First-principles data

According to DFT (r2SCAN), SrAl(PO<sub>4</sub>)<sub>2</sub> (#164) has a width of the hyperbolic region of 0.00 eV and a ⟨ε<sub>2</sub>^inter⟩ (800–2500 nm) of 1.5.
According to DFT (r2SCAN), Ca<sub>7</sub>Ni<sub>4</sub>Sn<sub>13</sub> (#83) has a width of the hyperbolic region of 0.00 eV and a ⟨ε<sub>2</sub>^inter⟩ (800–2500 nm) of 38.
According to DFT (r2SCAN), TaMo<sub>6</sub> (#148) has a width of the hyperbolic region of 0.00 eV and a ⟨ε<sub>2</sub>^inter⟩ (800–2500 nm) of 31.
At the DFT (r2SCAN) level, CuAgAl<sub>2</sub> (#63) shows a width of the hyperbolic region of 0.00 eV and a ⟨ε<sub>2</sub>^inter⟩ (800–2500 nm) of 50.
According to DFT (r2SCAN), YSc<sub>2</sub>Pt (#71) has a width of the hyperbolic region of 0.00 eV and a ⟨ε<sub>2</sub>^inter⟩ (800–2500 nm) of 27.
At the DFT (r2SCAN) level, Ta3Nb7 (C2/m) shows a width of the hyperbolic region of 0.00 eV and a ⟨ε<sub>2</sub>^inter⟩ (800–2500 nm) of 11.
At the DFT (r2SCAN) level, BaAg<sub>3</sub>In<sub>4</sub> (#123) shows a width of the hyperbolic region of 0.00 eV and a ⟨ε<sub>2</sub>^inter⟩ (800–2500 nm) of 40.
According to DFT (r2SCAN), Ca4In3Al (P4/mmm) has a width of the hyperbolic region of 0.00 eV and a ⟨ε<sub>2</sub>^inter⟩ (800–2500 nm) of 12.
According to DFT (r2SCAN), Ni<sub>6</sub>PtSb (#187) has a width of the hyperbolic region of 0.00 eV and a ⟨ε<sub>2</sub>^inter⟩ (800–2500 nm) of 54.
According to DFT (r2SCAN), ScPt2Al4 (Pnma) has a width of the hyperbolic region of 0.00 eV and a ⟨ε<sub>2</sub>^inter⟩ (800–2500 nm) of 36.
At the DFT (r2SCAN) level, BaMgAg<sub>2</sub> (#166) shows a width of the hyperbolic region of 0.00 eV and a ⟨ε<sub>2</sub>^inter⟩ (800–2500 nm) of 24.
According to DFT (r2SCAN), La<sub>2</sub>MgAg (#123) has a width of the hyperbolic region of 0.00 eV and a ⟨ε<sub>2</sub>^inter⟩ (800–2500 nm) of 32.
At the DFT (r2SCAN) level, Cu<sub>5</sub>AgZn<sub>2</sub> (#38) shows a width of the hyperbolic region of 0.00 eV and a ⟨ε<sub>2</sub>^inter⟩ (800–2500 nm) of 18.
At the DFT (r2SCAN) level, ThIn (#57) shows a width of the hyperbolic region of 0.00 eV and a ⟨ε<sub>2</sub>^inter⟩ (800–2500 nm) of 45.
At the DFT (r2SCAN) level, Sr<sub>2</sub>Cu<sub>4</sub>Ga<sub>3</sub>Sn (#115) shows a width of the hyperbolic region of 0.00 eV and a ⟨ε<sub>2</sub>^inter⟩ (800–2500 nm) of 41.
According to DFT (r2SCAN), Sc<sub>2</sub>PdAg (#123) has a width of the hyperbolic region of 0.00 eV and a ⟨ε<sub>2</sub>^inter⟩ (800–2500 nm) of 10.